{"formula": "SrSn3Se4", "sg": "No. 6", "case": "electrons", "xc": "r2SCAN + spin-orbit coupling", "remark": "The undoped crystal's own electrons and holes change the coefficient by 10 μV/K or more up to 10¹⁸ per cm³ at 900 K, and the second set's often at heavier doping and lower temperature too. Those values hang on the gap, and on giving electrons and holes the same relaxation time. r2SCAN usually makes a gap too narrow. HSE06 gives these bands a gap of 0.83 eV", "Seebeck coefficient S at T = 300 K and doping concentration 1e+18 cm⁻³ [μV K⁻¹]": -423, "Seebeck coefficient S at T = 300 K and doping concentration 1e+19 cm⁻³ [μV K⁻¹]": -250, "Seebeck coefficient S at T = 300 K and doping concentration 1e+20 cm⁻³ [μV K⁻¹]": -112, "Seebeck coefficient S at T = 300 K and doping concentration 1e+21 cm⁻³ [μV K⁻¹]": -30}
{"formula": "LaTa3O9", "sg": "No. 12", "case": "electrons", "xc": "r2SCAN + spin-orbit coupling", "Seebeck coefficient S at T = 300 K and doping concentration 1e+18 cm⁻³ [μV K⁻¹]": -508, "Seebeck coefficient S at T = 300 K and doping concentration 1e+19 cm⁻³ [μV K⁻¹]": -313, "Seebeck coefficient S at T = 300 K and doping concentration 1e+20 cm⁻³ [μV K⁻¹]": -144, "Seebeck coefficient S at T = 300 K and doping concentration 1e+21 cm⁻³ [μV K⁻¹]": -25}
{"formula": "Sn5Se7", "sg": "No. 12", "case": "holes", "xc": "r2SCAN + spin-orbit coupling", "remark": "The undoped crystal's own electrons and holes change the coefficient by 10 μV/K or more up to 10²⁰ per cm³ at 300 K, up to 10²¹ at 600 K and up to 10²¹ at 900 K, and the second set's often at heavier doping and lower temperature too. Those values, of which some even have their sign reversed, hang on the overlap, and on giving electrons and holes the same relaxation time. r2SCAN can close a real gap. HSE06 gives these bands no gap", "Seebeck coefficient S at T = 300 K and doping concentration 1e+18 cm⁻³ [μV K⁻¹]": -6, "Seebeck coefficient S at T = 300 K and doping concentration 1e+20 cm⁻³ [μV K⁻¹]": 0}
{"formula": "Ca2MgMoO6", "sg": "No. 14", "case": "holes", "xc": "r2SCAN + spin-orbit coupling", "remark": "The holes are so heavy that they may hop rather than move in bands, which the calculation assumes", "Seebeck coefficient S at T = 300 K and doping concentration 1e+18 cm⁻³ [μV K⁻¹]": 802, "Seebeck coefficient S at T = 300 K and doping concentration 1e+19 cm⁻³ [μV K⁻¹]": 604, "Seebeck coefficient S at T = 300 K and doping concentration 1e+20 cm⁻³ [μV K⁻¹]": 406, "Seebeck coefficient S at T = 300 K and doping concentration 1e+21 cm⁻³ [μV K⁻¹]": 215}
{"formula": "hexagonal SmH3", "sg": "No. 165", "case": "electrons", "xc": "r2SCAN + spin-orbit coupling", "remark": "The undoped crystal's own electrons and holes change the coefficient by 10 μV/K or more up to 10¹⁸ per cm³ at 300 K, up to 10¹⁹ at 600 K and up to 10¹⁹ at 900 K, and the second set's often at heavier doping and lower temperature too. Those values, of which some even have their sign reversed, hang on the gap, and on giving electrons and holes the same relaxation time. r2SCAN usually makes a gap too narrow. In the DFT code and without spin-orbit coupling, HSE06 gives these bands a gap of 0.43 eV", "Seebeck coefficient S at T = 300 K and doping concentration 1e+18 cm⁻³ [μV K⁻¹]": -263, "Seebeck coefficient S at T = 300 K and doping concentration 1e+19 cm⁻³ [μV K⁻¹]": -202, "Seebeck coefficient S at T = 300 K and doping concentration 1e+20 cm⁻³ [μV K⁻¹]": -63}
{"formula": "Hf2ZrNiPd3As4", "sg": "No. 6", "case": "electrons", "xc": "r2SCAN + spin-orbit coupling", "remark": "The undoped crystal's own electrons and holes change the coefficient by 10 μV/K or more up to 10²¹ per cm³ at 300 K, up to 10²¹ at 600 K and up to 10²¹ at 900 K, and the second set's often at heavier doping and lower temperature too. Those values hang on the overlap, and on giving electrons and holes the same relaxation time. r2SCAN can close a real gap. HSE06 gives these bands no gap", "Seebeck coefficient S at T = 300 K and doping concentration 1e+18 cm⁻³ [μV K⁻¹]": -5, "Seebeck coefficient S at T = 300 K and doping concentration 1e+19 cm⁻³ [μV K⁻¹]": -6, "Seebeck coefficient S at T = 300 K and doping concentration 1e+20 cm⁻³ [μV K⁻¹]": -10, "Seebeck coefficient S at T = 300 K and doping concentration 1e+21 cm⁻³ [μV K⁻¹]": -23}
{"formula": "PbZrF6", "sg": "No. 67", "case": "holes", "xc": "r2SCAN + spin-orbit coupling", "Seebeck coefficient S at T = 300 K and doping concentration 1e+18 cm⁻³ [μV K⁻¹]": 567, "Seebeck coefficient S at T = 300 K and doping concentration 1e+19 cm⁻³ [μV K⁻¹]": 371, "Seebeck coefficient S at T = 300 K and doping concentration 1e+20 cm⁻³ [μV K⁻¹]": 195, "Seebeck coefficient S at T = 300 K and doping concentration 1e+21 cm⁻³ [μV K⁻¹]": 74}
{"formula": "TeSe5", "sg": "No. 5", "case": "electrons", "xc": "r2SCAN + spin-orbit coupling", "remark": "The undoped crystal's own electrons and holes change the coefficient by 10 μV/K or more up to 10¹⁸ per cm³ at 900 K, and the second set's often at heavier doping and lower temperature too. Those values hang on the gap, and on giving electrons and holes the same relaxation time. r2SCAN usually makes a gap too narrow. HSE06 gives these bands a gap of 1.30 eV", "Seebeck coefficient S at T = 300 K and doping concentration 1e+18 cm⁻³ [μV K⁻¹]": -350, "Seebeck coefficient S at T = 300 K and doping concentration 1e+19 cm⁻³ [μV K⁻¹]": -168, "Seebeck coefficient S at T = 300 K and doping concentration 1e+20 cm⁻³ [μV K⁻¹]": -65, "Seebeck coefficient S at T = 300 K and doping concentration 1e+21 cm⁻³ [μV K⁻¹]": -48}
{"formula": "LaCuMgSe3", "sg": "P21/m", "case": "holes", "xc": "r2SCAN + spin-orbit coupling", "remark": "The undoped crystal's own electrons and holes change the coefficient by 10 μV/K or more up to 10¹⁸ per cm³ at 900 K, and the second set's often at heavier doping and lower temperature too. Those values hang on the gap, and on giving electrons and holes the same relaxation time. r2SCAN usually makes a gap too narrow. HSE06 gives these bands a gap of 1.49 eV", "Seebeck coefficient S at T = 300 K and doping concentration 1e+18 cm⁻³ [μV K⁻¹]": 588, "Seebeck coefficient S at T = 300 K and doping concentration 1e+19 cm⁻³ [μV K⁻¹]": 390, "Seebeck coefficient S at T = 300 K and doping concentration 1e+20 cm⁻³ [μV K⁻¹]": 198, "Seebeck coefficient S at T = 300 K and doping concentration 1e+21 cm⁻³ [μV K⁻¹]": 30}
{"formula": "rhombohedral HoOF", "case": "electrons", "xc": "hybrid DFT (HSE06)", "Seebeck coefficient S at T = 300 K and doping concentration 1e+18 cm⁻³ [μV K⁻¹]": -660, "Seebeck coefficient S at T = 300 K and doping concentration 1e+19 cm⁻³ [μV K⁻¹]": -462, "Seebeck coefficient S at T = 300 K and doping concentration 1e+20 cm⁻³ [μV K⁻¹]": -264, "Seebeck coefficient S at T = 300 K and doping concentration 1e+21 cm⁻³ [μV K⁻¹]": -78}
{"formula": "AgCuHgSnTe4", "sg": "I-4", "case": "electrons", "xc": "r2SCAN + spin-orbit coupling", "remark": "The undoped crystal's own electrons and holes change the coefficient by 10 μV/K or more up to 10¹⁹ per cm³ at 300 K, up to 10²⁰ at 600 K and up to 10²⁰ at 900 K, and the second set's often at heavier doping and lower temperature too. Those values hang on the overlap, and on giving electrons and holes the same relaxation time. r2SCAN can close a real gap. HSE06 gives these bands a gap of 0.11 eV", "Seebeck coefficient S at T = 300 K and doping concentration 1e+18 cm⁻³ [μV K⁻¹]": -12, "Seebeck coefficient S at T = 300 K and doping concentration 1e+19 cm⁻³ [μV K⁻¹]": -17, "Seebeck coefficient S at T = 300 K and doping concentration 1e+20 cm⁻³ [μV K⁻¹]": -44, "Seebeck coefficient S at T = 300 K and doping concentration 1e+21 cm⁻³ [μV K⁻¹]": -15}
{"formula": "K2UGeO6", "sg": "No. 84", "case": "holes", "xc": "HSE06 + spin-orbit coupling", "remark": "The holes are so heavy that they may hop rather than move in bands, which the calculation assumes", "Seebeck coefficient S at T = 300 K and doping concentration 1e+18 cm⁻³ [μV K⁻¹]": 678, "Seebeck coefficient S at T = 300 K and doping concentration 1e+19 cm⁻³ [μV K⁻¹]": 480, "Seebeck coefficient S at T = 300 K and doping concentration 1e+20 cm⁻³ [μV K⁻¹]": 284, "Seebeck coefficient S at T = 300 K and doping concentration 1e+21 cm⁻³ [μV K⁻¹]": 109}
{"formula": "YAuTe2", "sg": "No. 38", "case": "holes", "xc": "HSE06 + spin-orbit coupling", "Seebeck coefficient S at T = 300 K and doping concentration 1e+18 cm⁻³ [μV K⁻¹]": -1, "Seebeck coefficient S at T = 300 K and doping concentration 1e+19 cm⁻³ [μV K⁻¹]": -1, "Seebeck coefficient S at T = 300 K and doping concentration 1e+20 cm⁻³ [μV K⁻¹]": -1, "Seebeck coefficient S at T = 300 K and doping concentration 1e+21 cm⁻³ [μV K⁻¹]": -2}
{"formula": "FeGa3", "sg": "No. 136", "case": "electrons", "xc": "r2SCAN + spin-orbit coupling", "remark": "The undoped crystal's own electrons and holes change the coefficient by 10 μV/K or more up to 10¹⁹ per cm³ at 600 K and up to 10²⁰ at 900 K, and the second set's often at heavier doping and lower temperature too. Those values hang on the gap, and on giving electrons and holes the same relaxation time. HSE06 gives these bands a gap of 0.94 eV", "Seebeck coefficient S at T = 300 K and doping concentration 1e+18 cm⁻³ [μV K⁻¹]": -576, "Seebeck coefficient S at T = 300 K and doping concentration 1e+19 cm⁻³ [μV K⁻¹]": -379, "Seebeck coefficient S at T = 300 K and doping concentration 1e+20 cm⁻³ [μV K⁻¹]": -195, "Seebeck coefficient S at T = 300 K and doping concentration 1e+21 cm⁻³ [μV K⁻¹]": -99}
{"formula": "P2O5", "sg": "No. 43", "case": "holes", "xc": "HSE06 + spin-orbit coupling", "remark": "The holes are so heavy that they may hop rather than move in bands, which the calculation assumes", "Seebeck coefficient S at T = 300 K and doping concentration 1e+18 cm⁻³ [μV K⁻¹]": 764, "Seebeck coefficient S at T = 300 K and doping concentration 1e+19 cm⁻³ [μV K⁻¹]": 566, "Seebeck coefficient S at T = 300 K and doping concentration 1e+20 cm⁻³ [μV K⁻¹]": 370, "Seebeck coefficient S at T = 300 K and doping concentration 1e+21 cm⁻³ [μV K⁻¹]": 186}
{"formula": "CdAs2", "sg": "No. 98", "case": "holes", "xc": "HSE06 + spin-orbit coupling", "Seebeck coefficient S at T = 300 K and doping concentration 1e+18 cm⁻³ [μV K⁻¹]": 474, "Seebeck coefficient S at T = 300 K and doping concentration 1e+19 cm⁻³ [μV K⁻¹]": 297, "Seebeck coefficient S at T = 300 K and doping concentration 1e+20 cm⁻³ [μV K⁻¹]": 161, "Seebeck coefficient S at T = 300 K and doping concentration 1e+21 cm⁻³ [μV K⁻¹]": 42}
{"formula": "Sr2SiS4", "sg": "No. 11", "case": "electrons", "xc": "r2SCAN + spin-orbit coupling", "Seebeck coefficient S at T = 300 K and doping concentration 1e+18 cm⁻³ [μV K⁻¹]": -493, "Seebeck coefficient S at T = 300 K and doping concentration 1e+19 cm⁻³ [μV K⁻¹]": -297, "Seebeck coefficient S at T = 300 K and doping concentration 1e+20 cm⁻³ [μV K⁻¹]": -122, "Seebeck coefficient S at T = 300 K and doping concentration 1e+21 cm⁻³ [μV K⁻¹]": -34}
{"formula": "Ba2LaTaO6", "sg": "No. 148", "case": "electrons", "xc": "HSE06 + spin-orbit coupling", "Seebeck coefficient S at T = 300 K and doping concentration 1e+18 cm⁻³ [μV K⁻¹]": -565, "Seebeck coefficient S at T = 300 K and doping concentration 1e+19 cm⁻³ [μV K⁻¹]": -375, "Seebeck coefficient S at T = 300 K and doping concentration 1e+20 cm⁻³ [μV K⁻¹]": -231, "Seebeck coefficient S at T = 300 K and doping concentration 1e+21 cm⁻³ [μV K⁻¹]": -90}
{"formula": "Cu2SiS3", "sg": "No. 44", "case": "electrons", "xc": "HSE06 + spin-orbit coupling", "Seebeck coefficient S at T = 300 K and doping concentration 1e+18 cm⁻³ [μV K⁻¹]": -511, "Seebeck coefficient S at T = 300 K and doping concentration 1e+19 cm⁻³ [μV K⁻¹]": -314, "Seebeck coefficient S at T = 300 K and doping concentration 1e+20 cm⁻³ [μV K⁻¹]": -131, "Seebeck coefficient S at T = 300 K and doping concentration 1e+21 cm⁻³ [μV K⁻¹]": -40}
{"formula": "SrAs3", "sg": "C2/m", "case": "electrons", "xc": "r2SCAN + spin-orbit coupling", "remark": "The undoped crystal's own electrons and holes change the coefficient by 10 μV/K or more up to 10²⁰ per cm³ at 300 K, up to 10²⁰ at 600 K and up to 10²⁰ at 900 K, and the second set's often at heavier doping and lower temperature too. Those values, of which some even have their sign reversed, hang on the overlap, and on giving electrons and holes the same relaxation time. r2SCAN can close a real gap", "Seebeck coefficient S at T = 300 K and doping concentration 1e+18 cm⁻³ [μV K⁻¹]": 16, "Seebeck coefficient S at T = 300 K and doping concentration 1e+19 cm⁻³ [μV K⁻¹]": 14, "Seebeck coefficient S at T = 300 K and doping concentration 1e+20 cm⁻³ [μV K⁻¹]": -13, "Seebeck coefficient S at T = 300 K and doping concentration 1e+21 cm⁻³ [μV K⁻¹]": -36}
{"formula": "TiSe3", "sg": "No. 11", "case": "electrons", "xc": "HSE06 + spin-orbit coupling", "Seebeck coefficient S at T = 300 K and doping concentration 1e+18 cm⁻³ [μV K⁻¹]": -573, "Seebeck coefficient S at T = 300 K and doping concentration 1e+19 cm⁻³ [μV K⁻¹]": -376, "Seebeck coefficient S at T = 300 K and doping concentration 1e+20 cm⁻³ [μV K⁻¹]": -192, "Seebeck coefficient S at T = 300 K and doping concentration 1e+21 cm⁻³ [μV K⁻¹]": -57}
{"formula": "palmierite-type Sr3V2O8", "case": "holes", "xc": "r2SCAN + spin-orbit coupling", "Seebeck coefficient S at T = 300 K and doping concentration 1e+18 cm⁻³ [μV K⁻¹]": 770, "Seebeck coefficient S at T = 300 K and doping concentration 1e+19 cm⁻³ [μV K⁻¹]": 572, "Seebeck coefficient S at T = 300 K and doping concentration 1e+20 cm⁻³ [μV K⁻¹]": 374, "Seebeck coefficient S at T = 300 K and doping concentration 1e+21 cm⁻³ [μV K⁻¹]": 181}
{"formula": "TbPdAs", "sg": "No. 62", "case": "holes", "xc": "r2SCAN + spin-orbit coupling", "remark": "The undoped crystal's own electrons and holes change the coefficient by 10 μV/K or more up to 10¹⁹ per cm³ at 300 K, up to 10²⁰ at 600 K and up to 10²⁰ at 900 K, and the second set's often at heavier doping and lower temperature too. Those values, of which some even have their sign reversed, hang on the overlap, and on giving electrons and holes the same relaxation time. r2SCAN can close a real gap. In the DFT code and without spin-orbit coupling, HSE06 gives these bands no gap", "Seebeck coefficient S at T = 300 K and doping concentration 1e+18 cm⁻³ [μV K⁻¹]": 13, "Seebeck coefficient S at T = 300 K and doping concentration 1e+19 cm⁻³ [μV K⁻¹]": 69, "Seebeck coefficient S at T = 300 K and doping concentration 1e+20 cm⁻³ [μV K⁻¹]": 54}
{"formula": "Rb2Se2", "sg": "No. 189", "case": "electrons", "xc": "HSE06 + spin-orbit coupling", "Seebeck coefficient S at T = 300 K and doping concentration 1e+18 cm⁻³ [μV K⁻¹]": -467, "Seebeck coefficient S at T = 300 K and doping concentration 1e+19 cm⁻³ [μV K⁻¹]": -274, "Seebeck coefficient S at T = 300 K and doping concentration 1e+20 cm⁻³ [μV K⁻¹]": -116, "Seebeck coefficient S at T = 300 K and doping concentration 1e+21 cm⁻³ [μV K⁻¹]": -57}
{"formula": "Y2SiO4(CO3)", "sg": "No. 2", "case": "holes", "xc": "r2SCAN + spin-orbit coupling", "remark": "The holes are so heavy that they may hop rather than move in bands, which the calculation assumes", "Seebeck coefficient S at T = 300 K and doping concentration 1e+18 cm⁻³ [μV K⁻¹]": 742, "Seebeck coefficient S at T = 300 K and doping concentration 1e+19 cm⁻³ [μV K⁻¹]": 544, "Seebeck coefficient S at T = 300 K and doping concentration 1e+20 cm⁻³ [μV K⁻¹]": 346, "Seebeck coefficient S at T = 300 K and doping concentration 1e+21 cm⁻³ [μV K⁻¹]": 152}
{"formula": "Ca3UO6", "sg": "No. 148", "case": "holes", "xc": "HSE06 + spin-orbit coupling", "Seebeck coefficient S at T = 300 K and doping concentration 1e+18 cm⁻³ [μV K⁻¹]": 629, "Seebeck coefficient S at T = 300 K and doping concentration 1e+19 cm⁻³ [μV K⁻¹]": 432, "Seebeck coefficient S at T = 300 K and doping concentration 1e+20 cm⁻³ [μV K⁻¹]": 240, "Seebeck coefficient S at T = 300 K and doping concentration 1e+21 cm⁻³ [μV K⁻¹]": 91}
{"formula": "CaLa2B10O19", "sg": "No. 5", "case": "electrons", "xc": "HSE06 + spin-orbit coupling", "remark": "The electrons are so heavy that they may hop rather than move in bands, which the calculation assumes", "Seebeck coefficient S at T = 300 K and doping concentration 1e+18 cm⁻³ [μV K⁻¹]": -745, "Seebeck coefficient S at T = 300 K and doping concentration 1e+19 cm⁻³ [μV K⁻¹]": -546, "Seebeck coefficient S at T = 300 K and doping concentration 1e+20 cm⁻³ [μV K⁻¹]": -348, "Seebeck coefficient S at T = 300 K and doping concentration 1e+21 cm⁻³ [μV K⁻¹]": -148}
{"formula": "MoNiP2", "sg": "P63/mmc", "case": "holes", "xc": "r2SCAN + spin-orbit coupling", "remark": "The undoped crystal's own electrons and holes change the coefficient by 10 μV/K or more up to 10²¹ per cm³ at 300 K, up to 10²¹ at 600 K and up to 10²¹ at 900 K, and the second set's often at heavier doping and lower temperature too. Those values, of which some even have their sign reversed, hang on the overlap, and on giving electrons and holes the same relaxation time. r2SCAN can close a real gap. HSE06 gives these bands no gap", "Seebeck coefficient S at T = 300 K and doping concentration 1e+21 cm⁻³ [μV K⁻¹]": -1}
{"formula": "Ca2LuNbO6", "sg": "P21/c", "case": "holes", "xc": "r2SCAN + spin-orbit coupling", "Seebeck coefficient S at T = 300 K and doping concentration 1e+18 cm⁻³ [μV K⁻¹]": 720, "Seebeck coefficient S at T = 300 K and doping concentration 1e+19 cm⁻³ [μV K⁻¹]": 522, "Seebeck coefficient S at T = 300 K and doping concentration 1e+20 cm⁻³ [μV K⁻¹]": 330, "Seebeck coefficient S at T = 300 K and doping concentration 1e+21 cm⁻³ [μV K⁻¹]": 162}
{"formula": "Mg2Ta2O7", "sg": "No. 2", "case": "holes", "xc": "r2SCAN + spin-orbit coupling", "Seebeck coefficient S at T = 300 K and doping concentration 1e+18 cm⁻³ [μV K⁻¹]": 702, "Seebeck coefficient S at T = 300 K and doping concentration 1e+19 cm⁻³ [μV K⁻¹]": 504, "Seebeck coefficient S at T = 300 K and doping concentration 1e+20 cm⁻³ [μV K⁻¹]": 308, "Seebeck coefficient S at T = 300 K and doping concentration 1e+21 cm⁻³ [μV K⁻¹]": 130}
{"formula": "C16H16CdO10S", "sg": "No. 5", "case": "holes", "xc": "r2SCAN + spin-orbit coupling", "remark": "The holes are so heavy that they may hop rather than move in bands, which the calculation assumes", "Seebeck coefficient S at T = 300 K and doping concentration 1e+18 cm⁻³ [μV K⁻¹]": 722, "Seebeck coefficient S at T = 300 K and doping concentration 1e+19 cm⁻³ [μV K⁻¹]": 524, "Seebeck coefficient S at T = 300 K and doping concentration 1e+20 cm⁻³ [μV K⁻¹]": 324, "Seebeck coefficient S at T = 300 K and doping concentration 1e+21 cm⁻³ [μV K⁻¹]": 110}
{"formula": "BaMg4Si3", "sg": "No. 123", "case": "electrons", "xc": "r2SCAN + spin-orbit coupling", "remark": "The undoped crystal's own electrons and holes change the coefficient by 10 μV/K or more up to 10²⁰ per cm³ at 300 K, up to 10²⁰ at 600 K and up to 10²⁰ at 900 K, and the second set's often at heavier doping and lower temperature too. Those values, of which some even have their sign reversed, hang on the overlap, and on giving electrons and holes the same relaxation time. r2SCAN can close a real gap. HSE06 gives these bands no gap", "Seebeck coefficient S at T = 300 K and doping concentration 1e+18 cm⁻³ [μV K⁻¹]": 24, "Seebeck coefficient S at T = 300 K and doping concentration 1e+19 cm⁻³ [μV K⁻¹]": 24, "Seebeck coefficient S at T = 300 K and doping concentration 1e+20 cm⁻³ [μV K⁻¹]": 17, "Seebeck coefficient S at T = 300 K and doping concentration 1e+21 cm⁻³ [μV K⁻¹]": -20}